We ran r²SCAN on Nb4Zn5 in I4/mmm and found that its interband ε2 (0.5 eV) is 65, its interband ε2 (0.75 eV) is 41, its interband ε2 (1 eV) is 34, its interband ε2 (1.25 eV) is 25, its interband ε2 (1.5 eV) is 22 and its interband ε2 (2 eV) is 19.
When Ru₅Al₄Sn in P4/mmm is calculated with r²SCAN, the volume is 14 Å³/atom.
We ran r²SCAN+rVV10 on C₇H₅Cl₂N₃ in P-1 and found that its nearest neighbours (H–N) is 1.02 Å, its nearest neighbours (C–H) is 1.07 Å, its nearest neighbours (C–C) is 1.20 Å, its nearest neighbours (C–N) is 1.31 Å and its nearest neighbours (C–Cl) is 1.73 Å.
When mobile electrons in BiInO₂ in P6₃/mmc is calculated with r²SCAN + SOC (remark: The undoped crystal's own electrons and holes change the coefficient by 10 μV/K or more up to 10²¹ per cm³ at 300 K, up to 10²¹ at 600 K and up to 10²¹ at 900 K, and the second set's often at heavier doping and lower temperature too. Those values, of which some even have their sign reversed, hang on the overlap, and on giving electrons and holes the same relaxation time. r2SCAN can close a real gap), the Seebeck coefficient at 900 K (doping 1e+18 per cm³) is 1 μV/K, the Seebeck coefficient at 900 K (doping 1e+19 per cm³) is 1 μV/K, the Seebeck coefficient at 900 K (doping 1e+20 per cm³) is 2 μV/K and the Seebeck coefficient at 900 K (doping 1e+21 per cm³) is 4 μV/K.
When a random solid solution of ZnSn₀.₁₂₅Si₀.₈₇₅P₂ in I-42d is calculated with HSE, the computed band gap is 1.9 eV.
When Fe₂PS₃ in Pm is calculated with r²SCAN, the field gradient Vzz (P) is 9.18 ×10²¹ V/m² and the field gradient's asymmetry (P) is 0.66.
We ran HSE on Nd2MoO6 in I41/acd and found that its electronic permittivity is 3.99, its refractive index is 2.00, its birefringence is 0.002, its reflectance below the gap is 0.111 and its electronic polarisability is 15.3 Å³ per formula unit.
We ran GGA-PBEsol on a (101) slab of LaPd₂Ga in Pnma and found that its surface energy is 1.1 J/m2.
We ran r²SCAN+rVV10 on ordered Cd₀.₅Zn₀.₅Te₀.₇₅Se₀.₂₅ in C2 and found that its highest phonon frequency is 218 cm-1, its highest longitudinal phonon frequency at gamma is 218 cm-1, its mean phonon frequency is 120 cm-1, its Debye temperature of the mean phonon frequency is 230 K, its widest phonon gap is 0 cm-1 and its zero point energy is 22.3 meV/atom.
When Rb3AcNp2O9 in P-3m1 is calculated with r²SCAN, the computed band gap is 2.0 eV.
We ran PET-OMAD-S (machine-learned potential) on In₂O₃ in C2/m and found that its lowest optical phonon at the zone centre (negative if imaginary) is 62.85 cm⁻¹.
When a (001) slab of Ca₃VN₃ in Cmcm (thickness t = 5.0 Å) is calculated with HSE, the surface ionization energy is 3.3 eV.
When VCo₃In₂ in P4/mmm is calculated with r²SCAN, the electrons per atom (filled shells, In 5p) is 2.5 and the band centre from the Fermi level (filled shells, In 5p) is -3.98 eV.
When a vacant Ge site (Vac_Ge) in ordered Ge₀.₄₃₇₅Si₀.₅₆₂₅ in Pm (Wyckoff site 1a, x = 0.63, y = 0, z = 0.63) is calculated with r²SCAN with HSE06 band edges, the zero phonon line (hole capture at charge -2) is 0.80 eV, the relaxation energy (hole capture at charge -2) is 0.15 eV, the mean phonon energy (hole capture at charge -2) is 24 meV, the lower bound on the Huang Rhys factor (hole capture at charge -2) is 6.1, the classical barrier to nonradiative capture (hole capture at charge -2) is 0.74 eV and the emission peak if radiative (hole capture at charge -2) is 0.66 eV.
We ran r²SCAN on α-FeSi₂ on Si (001), with O segregation and found that its interface energy is 0.37 J/m².
We ran r²SCAN on Sc2AgIn3 in Pmm2 and found that its field gradient Vzz (Ag) is 11.0 ×10²¹ V/m² and its field gradient's asymmetry (Ag) is 0.18.
When the PbI₂/MoSi₂N₄ vdW heterojunction is calculated with r²SCAN+rVV10, the binding energy is 13.1 meV/Å², the spacing is 3.52 Å and the interface dipole is 0.0489 eV.
We ran r²SCAN on a (010) slab of RbO₃ in P2₁/c (outermost layer O, subsurface O and Rb₂O₂, from the bulk band edges) and found that its surface ionization energy is 5.3 eV.
We ran r²SCAN on BaPr₂In₂O₇ in P4₂/mnm and found that its quadrupole coupling size (In) is 83.1 MHz and its highest NQR line (In) is 13.6 MHz.
When KGeBr₃ in P2₁/m is calculated with r²SCAN+rVV10, the energy above hull is 0.0 meV/atom, the cohesive energy is 3.05 eV/atom and the density is 3.65 g/cm³.
We ran r²SCAN with HSE06 band edges on interstitial H (Hᵢ) in Ca₄NiO₆ in R-3c (in equilibrium with the host's decomposition products) and found that its formation energy with Fermi level at valence band top (charge +1) is -0.83 eV and its formation energy with Fermi level at valence band top (charge 0) is 0.93 eV.
When Zr₂Pd₉Ag in P4/mmm is calculated with r²SCAN, the shear modulus is 66.0 GPa, the Young's modulus is 175 GPa, the Poisson ratio is 0.33, the density is 10.9 g/cm³, the hydrostatic bulk modulus is 170 GPa and the universal anisotropy index is 0.74.
We ran r²SCAN with HSE06 band edges on a vacant O site (Vac_O) in Sr₃Ga₃SbSi₂O₁₄ in P321 (at (0.09, 0.22, 0.77), Wyckoff 6g, synthesis conditions most conducive to this defect) (remark: further charges may be stable; From another starting structure this defect rearranged the whole cell, so a lower form exists, its energies are upper limits, and its levels may be wrong) and found that its formation energy with Fermi level at valence band top (charge +2) is -3.63 eV, its formation energy with Fermi level at valence band top (charge +1) is -0.82 eV and its formation energy with Fermi level at valence band top (charge 0) is 1.57 eV.
We ran r²SCAN+rVV10 on trigonal La₂O₃ (0001)/Zn₃Mo₂O₉ (001) and found that its work of separation is 1.58 J/m², its shortest distance across is 1.88 Å and its interface dipole is -1.12 eV.
We ran SCAN on GaRuO₄ in P-42₁m and found that its net moment is 0.0 μB/atom.
We ran r²SCAN+U+rVV10 on RbTi2Br6 in C2/m and found that its quadrupole coupling size (Ti) is 30.0 MHz and its highest NQR line (Ti) is 6.16 MHz.
We ran r²SCAN+rVV10 on Tl₂LaInCl₆ in P2₁/c and found that its computed least direct gap is 3.37 eV and its computed band gap with spin-orbit coupling is 3.11 eV.
We ran r²SCAN on FeCo₂Ni in Cmme and found that its interband ε2 (0.5 eV) is 51, its interband ε2 (0.75 eV) is 34, its interband ε2 (1 eV) is 28, its interband ε2 (1.25 eV) is 27, its interband ε2 (1.5 eV) is 26 and its interband ε2 (2 eV) is 24.
When Hf₃Zn₂Ga₄ in C2/m is calculated with r²SCAN, the elastic constant (C44) is 91.8 GPa, the elastic constant (C55) is 60.5 GPa, the elastic constant (C66) is 90.0 GPa, the elastic constant (C15) is -7.0 GPa, the elastic constant (C25) is 8.8 GPa and the elastic constant (C35) is -20.7 GPa.
We ran r²SCAN on NiRh₅Ir₆ in Immm and found that its net moment is 0.1 μB/atom.
We ran r²SCAN+rVV10 on C₁₃H₁₁Cl₂CuN₃OS in P-1 and found that its computed band gap is 0.9 eV.
We ran r²SCAN on AgPdF₆ in P-1 (300 K) and found that its frequency below which heat is carried (50%) is 49 cm-1 and its frequency below which heat is carried (90%) is 160 cm-1.